Computed values

HgS in P63mc / Stillinger-Weber (force field) / conventional cell volume (8 atoms) 201.0 Å³
monoclinic calcium yttrium oxide (Ca2Y2O5) in P21/m / r2SCAN / conventional cell volume (72 atoms) 1003 Å³
tetragonal Ge3Si in P-4m2 / PBEsol / conventional cell volume (4 atoms) 88.06 Å³
tetragonal hafnium tin oxide (HfSnO4) in P-4m2 / r2SCAN / conventional cell volume (Z = 1) 67.48 Å³ / volume per atom 11.25 Å³
tetragonal scandium indium nitride (Sc3InN4) in P4/mmm / PBEsol / conventional cell volume (8 atoms) 92.08 Å³ / volume per atom 11.51 Å³
orthorhombic Ca2GeMg2Si in Pmn21 / r2SCAN / conventional cell volume 275.2 Å³ / number of formula units Z 2
orthorhombic BCu2GaSe4 in Ama2 / PBEsol / conventional cell volume 610.6 Å³ / number of formula units Z 4
orthorhombic barium thulium zinc oxide (BaTm2ZnO5) in Pnma / HSEsol / conventional cell volume (36 atoms) 465.1 Å³
cubic lithium cobalt carbide (LiCo3C) in Pm-3m / PET-OMat-S (machine-learned potential) / conventional cell volume 51.37 Å³ / number of formula units Z 1
monoclinic rubidium silver bromide (RbAgBr3) in P21/c / r2SCAN / conventional cell volume (20 atoms) 645.8 Å³
monoclinic intermetallic Ta2Ru2NiCo3 in C2/m / PBEsol / conventional cell volume (16 atoms) 202.3 Å³ / volume per atom 12.64 Å³
NbW6 in C2/m / PET-OMat-S (machine-learned potential) / conventional cell volume (Z = 2) 229.9 Å³ / volume per atom 16.42 Å³